C₈H₄N₂S₂ in P2₁/c was studied in r²SCAN+rVV10 shifted to the HSE06 gap, where its refractive index in the long-wavelength limit equals 2.04, its ion-clamped dielectric constant equals 4.15, its RI at 589 nm equals 2.14, its optical birefringence (λ → ∞) equals 0.613, its Δn at 589 nm equals 0.722 and its Abbe coefficient equals 13.
Within r2SCAN, CuAlSe₂ in R3m is found to have a phonon band center of 177 cm-1, a Debye temperature from the mean phonon frequency of 340 K, a maximum phonon gap of 85 cm-1, a zero-point energy of 33.0 meV per atom and a specific heat at constant volume at 298 K of 0.371 J g⁻¹ K⁻¹.
Br_S in PtS₂ in R3̄m was studied in r²SCAN+rVV10 with HSE06 band edges, where its zero-phonon line for hole capture in charge state 0 equals 1.33 eV, its Franck–Condon shift for hole capture at charge 0 equals 0.46 eV, its average phonon energy for hole capture in charge state 0 equals 25 meV, its lower-bound estimate of the Huang–Rhys parameter S for hole trapping in charge state 0 equals 18.8, its classical nonradiative hole-trapping barrier (defect charge 0 before capture) equals 0.41 eV and its photoluminescence peak energy for radiative recombination of a valence-band hole with the defect in charge state 0 equals 0.87 eV.
Sr₂CuZn₂P₃ in P6₃/mmc was studied in r2SCAN (remark: without LO-TO splitting), where its top zone-centre optical mode equals 308 cm-1.
BaSrFeWO₆ in C2 was studied in r²SCAN+U, where its heat of formation equals -2.67 eV per atom.
NiPd₄Pt in P2/m was studied in r2SCAN, where its average QTAIM atomic volume of Pt equals 16.8 Å^3.
ordered CoGa₀.₈Al₀.₂ in P4/mmm was studied in r2SCAN, where its largest sphere-integrated spin magnetic moment equals 0.73 μ_B.
Lu₃Rh₉Sn₃Si₂ in P6̄2m was studied in r2SCAN, where its ε′(633 nm) equals 0.46 and its imaginary part of the relative permittivity at 633 nm equals 20.
CoNi₂ in Pnma was studied in r2SCAN, where its bulk modulus B0 equals 220 GPa.
Ra₂LuMoO₆ in Fm3̄m was studied in PBEsol, where its bulk modulus B0 equals 154 GPa.
Within r2SCAN, SrPd₅ in P6/mmm is found to have an EFG tensor eigenvalue Vzz for Sr of 5.07 ×10²¹ V/m², an electric field gradient asymmetry η at the strontium nucleus of 0.00, a Sr quadrupolar coupling magnitude of 37.4 MHz and a highest ν_NQR(Sr) of 6.24 MHz.
LiBaMnO₃ in Cmcm (temperature: 300 K) was studied in r²SCAN+U, where its median mean free path (MFP) of heat-conducting phonons equals 5.6 nm, its median vg of heat-carrying phonons equals 3.0 km/s and its median lifetime of heat-carrying phonons equals 2.5 ps.
Within r2SCAN, Sr2PtGaN in P21/m is found to have an elastic modulus c11 of 85.9 GPa, an elastic modulus c12 of 66.5 GPa, an elastic modulus c13 of 36.0 GPa, an elastic modulus c22 of 78.7 GPa, an elastic modulus c23 of 34.5 GPa and an elastic modulus c33 of 61.5 GPa.
Within r2SCAN, TlMnScS₃ in Cmcm is found to have an average manganese spin moment with its induced spin polarisation included of 4.83 μ_B.
Na5AgP6O18 in P1 was studied in r2SCAN, where its high-frequency dielectric constant ε∞ (r2SCAN) equals 2.42.
Within r2SCAN, Mg₃Se₂Te in P3m1 is found to have a cell volume per atom of 28.5 Å3/atom.
Within r²SCAN+rVV10, C₁₄H₂₈N₂O₁₂Zn in P1̄ is found to have a C 2p orbital occupancy per atom of 2.7, a centroid of the occupied C 2p PDOS (E_VBM = 0) of -4.85 eV, an O 2p orbital occupancy per atom of 5.0 and a centroid of the occupied O 2p PDOS (E_VBM = 0) of -3.37 eV.
Within rev-vdW-DF2, HfZrSTeSe2 in Pm (-1.5% biaxial strain in the (100) plane) is found to have a calculated band-gap energy of 0.00 eV.
Mg₂Sn₅S₅Se₂ in R3m (-1.6% (101̄0) biaxial strain) was studied in r2SCAN, where its cell parameter a equals 4.052 Å, its lattice parameter c equals 69.06 Å, its D_calc equals 4.950 g/cm3, its ⟨dNN⟩ equals 2.802 Å, its shortest Sn–X distance (X in the first shell) equals 2.855 Å and its longest Sn–X distance (X = first-shell neighbor) equals 2.955 Å.
Ca₂AgAl in P4/mmm was studied in r2SCAN, where its mean Bader charge on calcium atoms equals 1.30 e, its mean Bader charge on silver atoms equals -1.27 e and its mean Bader charge on aluminum atoms equals -1.34 e.
Within SevenNet-0+D3(BJ) (machine-learned potential), TaNbO2Br4I2 in Cm (+0.8% uniaxial strain along [001]) (remark: without LO-TO splitting) is found to have a top zone-centre optical mode of 337 cm-1.
C₈H₁₂O₄ in P1̄ (at 4 GPa) was studied in HSE06+D3(BJ), where its lowest zone-center optical phonon frequency (negative if imaginary) equals 97.30 cm-1.
Within r²SCAN+rVV10, C4H13NO6P2Zn in P-1 is found to have a modulus of elasticity in shear of 10.3 GPa, a modulus of elasticity of 27.0 GPa, a Poisson ratio (ν) of 0.31, a D_calc of 2.05 g/cm3, a bulk modulus −V(∂P/∂V) of 19.6 GPa and a Ranganathan–Ostoja-Starzewski anisotropy index of 3.5.
TiNi₅Zn₂ in I4/mmm was studied in r2SCAN, where its mean Bader charge on titanium atoms equals 1.46 e, its mean Bader charge on nickel atoms equals -0.37 e and its mean Bader charge on zinc atoms equals 0.20 e.
MnFeP₂ in P2₁/m was studied in r2SCAN, where its plasma energy ħω_p equals 1.70 eV, its root-mean-square Fermi velocity equals 2.12 ×10⁵ m/s, its ρ0λ product equals 39.7 ×10⁻¹⁶ Ω m², its minimum unscreened plasma frequency equals 1.45 eV, its maximum plasma frequency equals 1.86 eV and its product of resistivity and electron mean free path along the most favourable axis equals 32.4 ×10⁻¹⁶ Ω m².
Mg₂AuSn in P4/mmm was studied in r2SCAN, where its EFG tensor eigenvalue Vzz for Mg equals 0.48 ×10²¹ V/m², its electric field gradient asymmetry η at the magnesium nucleus equals 0.00, its Mg quadrupolar coupling magnitude equals 2.29 MHz, its highest ν_NQR(Mg) equals 0.686 MHz, its EFG tensor eigenvalue Vzz for Sn equals -5.88 ×10²¹ V/m² and its electric field gradient asymmetry η at the tin nucleus equals 0.00.
the Y₁₀Sn₃Sb₃ (101̄1) surface in P6̄2m (top layer a half-occupied layer of YSn, then Y) was studied in r2SCAN, where its E_surf equals 1.12 J m-2.
BaSr₂Al₂P₄ in C2/m was studied in r²SCAN+rVV10, where its Sr quadrupolar coupling magnitude equals 42.1 MHz, its highest ν_NQR(Sr) equals 6.96 MHz, its EFG tensor eigenvalue Vzz for Al equals -1.76 ×10²¹ V/m², its electric field gradient asymmetry η at the aluminum nucleus equals 0.02, its Al quadrupolar coupling magnitude equals 6.24 MHz and its highest ν_NQR(Al) equals 1.87 MHz.
Within r2SCAN, Mg₂Ni₅AlB₂ in P4/mbm is found to have a worst-axis resistivity scaling figure of merit ρ0 × λ of 19.0 ×10⁻¹⁶ Ω m² and a spin polarization of the current of 2 %.
Within r2SCAN, V₅Ge₃ in I4/mcm is found to have a heat of formation of -0.42 eV per atom. In experiments on it, the formation enthalpy is -331.8 kJ/mol (tetragonal, 298 K).
Within r²SCAN+rVV10, Na2TlInSe4 in I-4 is found to have a mean Bader charge on sodium atoms of 0.85 e, a mean Bader charge on thallium atoms of 0.78 e, a mean Bader charge on indium atoms of 1.16 e and a mean Bader charge on selenium atoms of -0.91 e.
Within r2SCAN, Sc3Rh2Si3 in Cmcm is found to have an elastic modulus c44 of 79.5 GPa, an elastic modulus c55 of 81.9 GPa and an elastic modulus c66 of 94.6 GPa.